Simulation summary

Crystal; Space group; Functional; Result
Hf₂Zr; I4/mmm; r2SCAN; "unit cell volume (Z = 2) 136.4 Å³; volume per atom 22.74 Å³"
BaI₃Br; Cm; r2SCAN+rVV10; unit cell volume (10 atoms) 415.3 Å³
Rb₂Hg₃Se₄; Ibam; r2SCAN+rVV10; "unit cell volume (36 atoms) 1090 Å³; volume per atom 30.27 Å³"
PdPt₂Al₃; P4/mmm; OFR2; "unit cell volume 85.35 Å³; number of formula units Z 1; volume per atom 14.22 Å³"
ZnSc₂Ga₂O₇; R3m; r2SCAN; unit cell volume (hexagonal axes, Z = 3) 401.4 Å³
Ca2MoSeO8; I-4; HSE06; "unit cell volume 308.3 Å³; number of atoms in the cell 24"
BGa₄P₄Sb; R3m; LDA; unit cell volume (hexagonal axes, 30 atoms) 583.2 Å³
ordered In₀.₅Ga₀.₂₅Al₀.₂₅Sb₀.₅As₀.₅; P1; HSE06; "unit cell volume (8 atoms) 228.4 Å³; volume per atom 28.55 Å³"